monoclinic Pd5B2(100) deposited on B2 HoRh(110) by r2SCAN+rVV10 -> interfacial work of separation 3.24 J m-2, minimum atom–atom distance between film and substrate 2.54 angstrom, ΔΦ (film relative to the substrate) 0.63 eV
VMnIr6 (P-6m2) by DFT (r2SCAN) -> largest local spin moment inside an integration sphere 3.33 μB
TiMo2AlC2 (P63/mmc), (10-10) surface, ending in 0.5 Al (out of TiAl) over Mo (out of MoC), C (out of MoC), TiAl0.5 (out of TiAl) and MoC by DFT (r2SCAN) -> Δz of surface Al (positive away from the slab center) -0.15 angstrom
orthorhombic V2B3(010) deposited on hexagonal YB2(10-11) by r2SCAN+rVV10 -> interfacial work of separation 3.83 J m-2, minimum atom–atom distance between film and substrate 1.79 angstrom, ΔΦ (film relative to the substrate) 0.59 eV
Zn2Ga2N2SO (Pm, monoclinic) by vdW-DF-C09 -> conduction-band effective mass 0.13 mₑ
Rb3Tl2I5 (C2/m), interstitial I by r2SCAN+rVV10 with HSE06 band edges -> (0/1−) charge transition level above the VBM 1.90 eV, (0/1−) charge transition level below the CBM 1.91 eV
AsF3 (arsenic trifluoride) (Ama2, orthorhombic) by r2SCAN+D3(BJ) -> strong-absorption onset (α = 10 μm⁻¹) 6.210 eV, R(589 nm) 5.164 %, index of refraction at 589 nm 1.588, extinction coefficient at 589 nm 0.000, index of refraction at 193 nm 2.490, extinction coefficient at 193 nm 0.563
C18H15ClO4 (P2_1, monoclinic) by r2SCAN+rVV10 -> computed band gap 2.92 eV
GaN (gallium nitride), zirconium substitutional on gallium, in the growth that favours it most by r2SCAN with HSE06 band edges (remark: further charges may be stable) -> formation energy (E_F = E_g/2) 0.73 eV
InGaZnO4 (IGZO) (P2/m, monoclinic), antisite gallium on the zinc sublattice next to an oxygen-site vacancy, an ordered alloy by DFT (r2SCAN) -> metastable (3+/2+) charge transition level above the VBM 1.37 eV, metastable (2+/1+) charge transition level above the VBM 0.95 eV
GaAl2As2P (Cm, monoclinic) by DFT (r2SCAN) -> density 3.828 g/cm3, mean nearest-neighbour distance 2.400 angstrom, unit-cell parameter a 13.14 angstrom, unit cell dimension b 3.967 angstrom, c-axis lattice parameter 5.601 angstrom, cell angle beta (conventional cell) 115.2 °
ordered Be2Zr0.5Ti0.5 (Immm, orthorhombic) by hybrid DFT (HSE06) -> formation enthalpy -0.17 eV per atom
In36ReTe18Se17 (P3m1, trigonal) by r2SCAN+rVV10 -> density 5.78 g/cm3, formation energy with respect to competing phases 79 meV atom⁻¹, cohesive energy E_c 3.15 eV per atom
CrV2Te4 (Cm, monoclinic) by DFT (r2SCAN) -> stiffness coefficient c11 91.5 GPa, stiffness coefficient c12 33.7 GPa, stiffness coefficient c13 25.3 GPa, stiffness coefficient c22 105 GPa, stiffness coefficient c23 43.0 GPa, stiffness coefficient c33 111 GPa
Sc5AsTe5 (C2/m, monoclinic) by DFT (r2SCAN) -> modulus of rigidity (G) 39 GPa, modulus of elasticity in tension 95 GPa
cotunnite-type PbBr2 (Pnma) by r2SCAN+rVV10 -> principal EFG component V_zz at the Pb site 4.72 ×10²¹ V/m², EFG asymmetry (Pb) 0.80